r²SCAN+rVV10 predicts that Pt2Ga2Te5 in P63/mmc has a net magnetic moment of 0.00 μB per formula unit.
DFT-HSE06 gives RhIrBa$_{2}$Sr$_{2}$O$_{8}$ in Amm2, orthorhombic (remark: another spin order may be lower) a net magnetic moment of 2.00 μB per formula unit.
optB88-vdW predicts that ScFe$_{2}$VN in P4/mmm, tetragonal has a total spin moment of 0.00 μB per formula unit.
DFT-r2SCAN gives Cd$_{2}$MgLi$_{10}$H$_{16}$ in R-3m, rhombohedral a total magnetic moment per formula unit of 0.00 μB.
DFT-PBE predicts that GdSb in I4/mmm has a total magnetization per formula unit of 0.00 μ_B.
r²SCAN+rVV10 predicts that IrSb$_{2}$ in P2$_{1}$/c, monoclinic has a total magnetic moment per formula unit of 0.00 μB.
DFT-r2SCAN predicts that CrAsO4 in P21/c has a magnetic moment of 0.00 μB per formula unit.
DFT-r2SCAN gives PtY in Cmcm, orthorhombic a magnetic moment per formula unit of 0.00 μB.
r²SCAN+rVV10 predicts that Sn$_{2}$InAs in Pmmn, orthorhombic has a total magnetization per formula unit of 0.00 μ_B.
DFT-r2SCAN predicts that BiHoBa$_{2}$O$_{6}$ in R-3, rhombohedral (remark: 4f moments left out) has a net magnetic moment of 0.00 μB per formula unit.
r²SCAN+U predicts that GaCo$_{2}$Li$_{3}$O$_{6}$ in C2/m, monoclinic has a total magnetic moment of 0.00 μB/formula unit.
DFT-PBEsol predicts that Ni$_{3}$Fe$_{5}$ in C222, orthorhombic (remark: another spin order may be lower) has a net magnetic moment of 14.45 μB/formula unit.
DFT-r2SCAN predicts that LiSi$_{6}$As$_{3}$ in Cmc2$_{1}$, orthorhombic has a magnetic moment of 0.00 μB per formula unit.
DFT-r2SCAN gives Ti2Ni9Pd in P4/mmm a total spin moment of 2.02 μB/formula unit.
DFT-r2SCAN predicts that hexagonal GaInO$_{3}$ in P6$_{3}$/mmc, hexagonal has a total magnetization per formula unit of 0.00 μ_B.
AM05+U gives CuSr$_{2}$F$_{8}$ in C2/m, monoclinic a total spin moment per formula unit of 1.00 μB.
r²SCAN+rVV10 predicts that Hf5Sn3 in P63/mcm has a magnetic moment of 0.00 μB/formula unit.
r²SCAN+rVV10 gives NbON in Pmmn, orthorhombic a magnetic moment per formula unit of 0.00 μB.
r²SCAN+U predicts that Na2U2O5F2 in I4/mmm has a total spin moment of 0.00 μB/formula unit.
DFT-r2SCAN predicts that Sn$_{3}$Ga$_{8}$O$_{16}$ in P-3m1, trigonal has a total magnetic moment of 0.00 μB per formula unit.
DFT-r2SCAN gives LiAs in P2$_{1}$/c, monoclinic a net magnetic moment of 0.00 μB/formula unit.
DFT-PBE predicts that NiTh in Cmcm, orthorhombic has a net magnetic moment of 0.00 μB per formula unit.
DFT-r2SCAN gives Ga$_{2}$PdLi in Fm-3m, cubic a magnetic moment per formula unit of 0.00 μB.
DFT-r2SCAN gives NiVZrB$_{6}$ in Pmma, orthorhombic a net magnetic moment of 0.00 μB/formula unit.